Formula, Symmetry, Method, Result
K3AuO2, Ibam, r2SCAN, unit cell volume 489.4 Å³; number of formula units Z 4
Heusler Ni2MnSn, -, LDA, volume of the conventional unit cell 204.6 Å³; number of atoms in the cell 16; volume per atom 12.79 Å³
V2MoIr, Fm-3m, r2SCAN, unit cell volume 222.2 Å³; number of atoms in the cell 16; volume per atom 13.89 Å³
Mn5Ga, Cmmm, PET-OMat-S (machine-learned potential), unit-cell volume (Z = 2) 142.0 Å³
WS2, P6_3/mmc, PET-OMAD-S+D3(BJ) (machine-learned potential), unit cell volume 99.16 Å³; number of atoms in the cell 6; volume per atom 16.53 Å³
Ag4P3, C2/m, r²SCAN+rVV10, unit cell volume (56 atoms) 1012 Å³
YCuTe2, Cm, PBEsol, unit cell volume 216.0 Å³; number of formula units Z 2
zircon (ZrSiO4), -, r2SCAN, unit cell volume 262.8 Å³; number of formula units Z 4; volume per atom 10.95 Å³
AuGe16F31, Pm, r²SCAN+rVV10, conventional cell volume (48 atoms) 752.2 Å³
SiSn, C2/m, GFN1-xTB (tight binding), cell volume 430.6 Å³; number of formula units Z 8; volume per atom 26.91 Å³
Cs2CdSnBr6, Fm-3m, BEEF-vdW, cell volume V 1575 Å³; number of formula units Z 4
VAs, I4_1md, HSE06, unit-cell volume (Z = 4) 116.0 Å³
BaSrMgSb2, Cmc2_1, r2SCAN, unit cell volume 720.9 Å³; number of formula units Z 4; volume per atom 36.04 Å³
Y20MnSi11, Amm2, r2SCAN, cell volume 1594 Å³; number of atoms in the cell 64
Zn4Sn3MoP16O48, P1, PBE0, cell volume 1077 Å³; number of atoms in the cell 72
Cu2Cl3, R-3c, PBEsol, unit cell volume (hexagonal axes) 538.6 Å³; number of formula units Z 6
Mg3Ir2In2, P6_3/mmc, r2SCAN, unit cell volume 522.2 Å³; number of atoms in the cell 28
ordered CsPbBr0.5Cl2.5, Cm, PBEsol, unit cell volume 675.5 Å³; number of atoms in the cell 20
ordered Cd0.8Hg0.2S0.2Se0.8, Cm, PBEsol, conventional cell volume 553.7 Å³; number of atoms in the cell 20
MnZn11Ga, Cm, r2SCAN, volume of the unit cell (26 atoms) 398.9 Å³
NaH4BO4, P2_1, r²SCAN+rVV10, volume of the conventional unit cell 163.8 Å³; number of formula units Z 2
Y3SiO, Pnma, r2SCAN, cell volume V 416.6 Å³; number of atoms in the cell 20
BaB2Se6, Cmce, PBE, volume of the conventional unit cell (Z = 4) 950.4 Å³
ordered W0.5Mo0.5SSe, P-6m2, LDA, unit cell volume 109.9 Å³; number of atoms in the cell 6; volume per atom 18.31 Å³
ordered Ba0.5Ca0.5AgSn, C2, BEEF-vdW, conventional cell volume 346.4 Å³; number of atoms in the cell 12
Sc2HfNbAg4, Pmm2, r2SCAN, unit cell volume (Z = 1) 151.4 Å³
MgMn6Sn5Ge, P6mm, PET-OMat-S (machine-learned potential), conventional cell volume (13 atoms) 223.3 Å³
Mg3STe2, Imm2, r2SCAN, volume of the conventional unit cell (12 atoms) 354.3 Å³; volume per atom 29.52 Å³
Sn, Ia-3, WC, unit-cell volume (16 atoms) 502.6 Å³
LaAl2, Imma, r2SCAN, unit cell volume (Z = 4) 289.0 Å³
Cu3IrCd8, Pm-3m, PET-OMat-S (machine-learned potential), unit cell volume 255.7 Å³; number of atoms in the cell 12
KTiCl3, Pnma, r2SCAN, volume of the conventional unit cell 515.4 Å³; number of formula units Z 4; volume per atom 25.77 Å³